According to DFT (LDA), Pb2BiNbO6 (C2/m) has a unit cell volume (20 atoms) of 286.5 Å³.
At the DFT-PBEsol level, ScSb (P213) shows a unit cell volume of 182.1 Å³, a number of formula units Z of 4 and a volume per atom of 22.76 Å³.
At the AM05 level, Pb3SnZn2Te6 (P3m1, No. 156) shows a unit cell volume (12 atoms) of 358.1 Å³ and a volume per atom of 29.84 Å³.
According to DFT-r2SCAN, VIr3 (Pm-3m, No. 221) has a unit cell volume of 55.57 Å³ and a number of formula units Z of 1.
According to DFT-r2SCAN, BaSiBi (C2/m, No. 12) has a unit cell volume of 406.6 Å³ and a number of formula units Z of 4.
At the vdW-DF3-opt1 level, Ba3MoO6 (R-3, No. 148) shows a unit cell volume (hexagonal axes) of 1089 Å³ and a number of formula units Z of 6.
According to DFT-PBEsol, Ta2Nb4C3N3 (P3m1, No. 156) has a unit cell volume of 128.3 Å³ and a number of formula units Z of 1.
At the SevenNet-l3i5 (machine-learned potential) level, Ba2SrPbHf4O12 (I4/mmm, No. 139) shows a unit cell volume (Z = 2) of 582.5 Å³.